Calculated properties

* cubic Sr-Ca-Ag-Au compound SrCaAgAu [#216]: r²SCAN real permittivity ε′ at 633 nm -0.48, imaginary part of the dielectric constant at a wavelength of 633 nm 6.7
* cubic V-Cr-Mn-Ru compound VCrMnRu [#216]: r²SCAN real permittivity ε′ at 633 nm 14, imaginary part of the dielectric constant at a wavelength of 633 nm 31
* tetragonal La-Ni-Al compound LaNi₂Al₂ [#129]: r²SCAN real permittivity ε′ at 633 nm -7.2, imaginary part of the dielectric constant at a wavelength of 633 nm 17
* hexagonal hafnium tungsten antimonide (Hf₆WSb₂) [#189]: r²SCAN real permittivity ε′ at 633 nm 1.8, imaginary part of the dielectric constant at a wavelength of 633 nm 21
* tetragonal Ba-Ag-In-Sn compound BaAgIn₂Sn [#107]: r²SCAN real permittivity ε′ at 633 nm -5.0, imaginary part of the dielectric constant at a wavelength of 633 nm 27
* DyOs2Si2 [I4/mmm]: r²SCAN real permittivity ε′ at 633 nm 0.14, imaginary part of the dielectric constant at a wavelength of 633 nm 7.9
* Ca2Pt3GaAl4 [P-4m2]: r²SCAN real permittivity ε′ at 633 nm -13, imaginary part of the dielectric constant at a wavelength of 633 nm 18
* orthorhombic barium copper silicide (Ba₂Cu₃Si₅) [#72]: r²SCAN real permittivity ε′ at 633 nm 3.2, imaginary part of the dielectric constant at a wavelength of 633 nm 18
* monoclinic tin arsenide (Sn₆As₅) [#12]: r²SCAN+rVV10 real permittivity ε′ at 633 nm -12, imaginary part of the dielectric constant at a wavelength of 633 nm 35
* tetragonal manganese cobalt silicide (Mn₂CoSi) [#139]: r²SCAN real permittivity ε′ at 633 nm 6.7, imaginary part of the dielectric constant at a wavelength of 633 nm 21
* Y3Rh2Sn7 [Cmmm]: r²SCAN real permittivity ε′ at 633 nm 0.10, imaginary part of the dielectric constant at a wavelength of 633 nm 23
* hexagonal Ti-Au-Al compound Ti₂AuAl₃ [#194]: r²SCAN real permittivity ε′ at 633 nm 1.0, imaginary part of the dielectric constant at a wavelength of 633 nm 21
* orthorhombic Mg-Ag-In compound Mg₆AgIn₅ [#65]: r²SCAN real permittivity ε′ at 633 nm -24, imaginary part of the dielectric constant at a wavelength of 633 nm 28
* tetragonal Nb-Rh-Zn compound Nb₂RhZn [#123]: r²SCAN real permittivity ε′ at 633 nm -15, imaginary part of the dielectric constant at a wavelength of 633 nm 21
* HgIn8 [I4/mmm]: r²SCAN real permittivity ε′ at 633 nm -38, imaginary part of the dielectric constant at a wavelength of 633 nm 17
* orthorhombic strontium zinc germanide (Sr₃Zn₂Ge₃) [#63]: r²SCAN real permittivity ε′ at 633 nm 12, imaginary part of the dielectric constant at a wavelength of 633 nm 24
* tetragonal Ba-Zn-Al compound BaZn₉Al₂ [#141]: r²SCAN real permittivity ε′ at 633 nm -20, imaginary part of the dielectric constant at a wavelength of 633 nm 36
* Sr2Pd3PtGe4 [P-4m2]: r²SCAN real permittivity ε′ at 633 nm -11, imaginary part of the dielectric constant at a wavelength of 633 nm 11
* monoclinic chromium selenide (Cr₇Se₈) [#12]: r²SCAN real permittivity ε′ at 633 nm 0.93, imaginary part of the dielectric constant at a wavelength of 633 nm 5.0
* trigonal silver nickel telluride (AgNi₂Te₃) [#164]: r²SCAN real permittivity ε′ at 633 nm -3.0, imaginary part of the dielectric constant at a wavelength of 633 nm 23
* orthorhombic V-Zn compound V₂Zn [#69]: r²SCAN real permittivity ε′ at 633 nm 2.9, imaginary part of the dielectric constant at a wavelength of 633 nm 22
* rhombohedral Zr₂PTe₂ [#166]: r²SCAN+rVV10 real permittivity ε′ at 633 nm 12, imaginary part of the dielectric constant at a wavelength of 633 nm 11
* tetragonal Co-Pt compound Co₄Pt [#87]: r²SCAN real permittivity ε′ at 633 nm -10, imaginary part of the dielectric constant at a wavelength of 633 nm 22
* tetragonal U-Fe-Al compound UFe₈Al₄ [#139]: r²SCAN real permittivity ε′ at 633 nm -7.9, imaginary part of the dielectric constant at a wavelength of 633 nm 22
* orthorhombic yttrium silver silicide (Y₅Ag₂Si₂) [#64]: r²SCAN real permittivity ε′ at 633 nm -0.75, imaginary part of the dielectric constant at a wavelength of 633 nm 15
* Sr2Au3Ga6 [P-62m]: r²SCAN real permittivity ε′ at 633 nm -7.7, imaginary part of the dielectric constant at a wavelength of 633 nm 18
* La2PtSn2 [C2/m]: r²SCAN real permittivity ε′ at 633 nm 5.0, imaginary part of the dielectric constant at a wavelength of 633 nm 19
* rhombohedral Ba-Au compound Ba₃Au₂ [#166]: r²SCAN+rVV10 real permittivity ε′ at 633 nm -8.6, imaginary part of the dielectric constant at a wavelength of 633 nm 7.6
* cubic Mg-Ir-Cu-Sn compound MgIrCuSn [#216]: r²SCAN real permittivity ε′ at 633 nm 0.60, imaginary part of the dielectric constant at a wavelength of 633 nm 7.3
* tetragonal La-Rh-Al compound LaRh₂Al₂ [#129]: r²SCAN real permittivity ε′ at 633 nm 0.22, imaginary part of the dielectric constant at a wavelength of 633 nm 19
* DyZn5Al3 [I4/mmm]: r²SCAN real permittivity ε′ at 633 nm -12, imaginary part of the dielectric constant at a wavelength of 633 nm 34
* tetragonal sodium aluminum silicide (NaAlSi) [#129]: r²SCAN real permittivity ε′ at 633 nm 17, imaginary part of the dielectric constant at a wavelength of 633 nm 3.0